Calculations on a lithium atom occupying a beryllium lattice site (Li_Be) in CdBeSe₂ (#33) with r²SCAN with HSE06 band edges (remark: further charges may be stable) yield a PL FWHM (300 K, electron capture, initial charge 0) of 0.39 eV.